Computed values

Crystal	Symmetry	Case	Theory	Remark	Result	lab value
KErW2O8	C2/c	at 600 K	r²SCAN	-	lattice thermal conductivity (a) 1.5 W/(m K); lattice thermal conductivity (b) 1.2 W/(m K); lattice thermal conductivity (c) 1.9 W/(m K)	-
rhombohedral Zn4SeS3	#160	selenium vacancy	HSE	further charges may be stable	transition level above valence band (+2/0) 1.03 eV; transition level below conduction band (+2/0) 1.69 eV; transition level above valence band (0/-2) 2.55 eV; transition level below conduction band (0/-2) 0.17 eV	-
CsB3S5	P1	-1.5% uniaxial strain along [100]	r²SCAN	-	energy relative to the unstrained cell 0.994 meV/atom; uniaxial stress, positive in tension -0.842 GPa	-
tetragonal La2Te3 (lanthanum(III) telluride)	#122	-	r2SCAN+rVV10	-	energy above hull 10 meV/atom; cohesive energy 5.07 eV/atom; density 6.50 g/cm³; formation energy with spin-orbit coupling -1.868 eV/atom	La2Te3 (I-43d): cohesive energy = 4.76 eV per atom (heats of formation), formation enthalpy = -724 kJ/mol (298 K); La2Te3 (Th3P4-defect structure, I-43d): density = 6.6 g/cm³
BeF2(10-10) on trigonal GeO2(10-11)	-	-	r2SCAN+rVV10 with HSE06 band edges	-	valence offset (film less substrate) -2.41 eV; conduction offset (film less substrate) 3.22 eV	-
monoclinic NbBaNaSe4	#11	-	r2SCAN+rVV10	-	electron density of states mass 1.3 m_e; effective density of conduction states at 300 K 3.6e+19 per cm³; distance to the next conduction band 0.33 eV; hole mass 1.3 m_e; hole density of states mass 2.7 m_e; effective density of valence states at 300 K 1.1e+20 per cm³	-
monoclinic GeAsP	#5	-	r2SCAN+rVV10	-	vibrational free energy (50 K) 39 meV/atom; vibrational free energy (100 K) 36 meV/atom; vibrational free energy (200 K) 20 meV/atom; vibrational free energy (298 K) -6 meV/atom; vibrational free energy (600 K) -127 meV/atom; vibrational free energy (1000 K) -347 meV/atom	-
monoclinic WGaSrO5	#15	-	r2SCAN+U	-	electrons per atom (filled shells, Ga 4s) 0.5; band centre from the valence band top (filled shells, Ga 4s) -7.91 eV; electrons per atom (filled shells, Ga 4p) 0.8; band centre from the valence band top (filled shells, Ga 4p) -5.68 eV; electrons per atom (filled shells, W 5d) 3.2; band centre from the valence band top (filled shells, W 5d) -5.31 eV	-
tetragonal AlGa2Hf	#139	same cell size and shape as TaGa2Al	r²SCAN	-	resistivity from phonons at 300 K (in the basal plane) 9.741 μΩ cm; resistivity from phonons at 300 K (along c) 9.452 μΩ cm; electron-phonon coupling constant λ 0.237; electrons' mean free path at 300 K 16.02 nm	-
rhombohedral Ag4SrAs2	#166	-	r²SCAN	-	formation energy -0.38 eV/atom	-
hexagonal PdBaNaH3	#194	(10-10) facet, a half-occupied layer of Na termination above 2 H, from the bulk band edges	r²SCAN	-	surface ionization energy 2.94 eV	-
Eu3Ti2O5	Immm	-	r²SCAN	-	bulk modulus 121 GPa	-
B19 PtV	-	-	r²SCAN	-	shear modulus 120 GPa; Young's modulus 305 GPa; Poisson ratio 0.27; density 14.2 g/cm³; hydrostatic bulk modulus 223 GPa; universal anisotropy index 0.39	-
cubic IrY2Li	#225	Ir-193 Mossbauer data	r²SCAN	-	isomer shift against Ir metal (Ir) 1.91 mm/s; quadrupole splitting (Ir) 0.00 mm/s	-
orthorhombic Al8Zn3Sr3	#71	-	r²SCAN	metallic, and in good metals electrons carry most of the heat	bulk over shear modulus 1.58; longitudinal sound speed 5.18 km/s; transverse sound speed 3.03 km/s; mean sound speed 3.36 km/s; Debye temperature 361 K; minimum lattice thermal conductivity 0.81 W/(m K)	-
tetragonal Al4Ga2ZnLa	#123	-	optB86b-vdW	-	formation energy -0.31 eV/atom	-
C-type scandium oxide	-	fluorine-nitrogen pair (F_O–N_O)	HSE	-	binding energy (positive if they attract) (Fermi level at mid-gap) 0.34 eV; binding energy (positive if they attract) (Fermi level at the conduction band's bottom) -0.21 eV; binding energy (positive if they attract) (between neutral defects) 3.43 eV	-
tetragonal IrNaK2F6	#87	-	r²SCAN	-	mean electron effective mass 2.30 m_e	-
orthorhombic CdCaRb2Sb2	#72	-	r2SCAN+rVV10	-	mean Bader basin volume (Rb) 32.7 Å³; mean Bader basin volume (Ca) 16.1 Å³; mean Bader basin volume (Cd) 25.4 Å³; mean Bader basin volume (Sb) 56.3 Å³	-
GaOsO4	I41md	-	r²SCAN	-	interband ε2 (3 eV) 2.5; interband ε2 (5 eV) 2.5	-
orthorhombic LaYO3	Pnma	electrons	r2SCAN + SOC	-	highest power factor over relaxation time (300 K) 8.0 ×10¹⁰ W/(m K² s); highest power factor over relaxation time (600 K) 16 ×10¹⁰ W/(m K² s); highest power factor over relaxation time (900 K) 16 ×10¹⁰ W/(m K² s)	-
tetragonal GaMg2LaSi	#107	-	r²SCAN	-	electrons per atom (filled shells, Ga 4p) 2.9; band centre from the Fermi level (filled shells, Ga 4p) -2.27 eV; electrons per atom (filled shells, Si 3p) 3.5; band centre from the Fermi level (filled shells, Si 3p) -2.66 eV	-
tetragonal In2PtPd	#123	-	r²SCAN	-	states at the Fermi level 0.32 per eV per atom	-
Sm4Co3Ga16	P4/mmm	-	r²SCAN	-	nearest neighbours (Co–Ga) 2.39 Å; nearest neighbours (Ga–Ga) 2.52 Å; nearest neighbours (Sm–Ga) 3.01 Å	-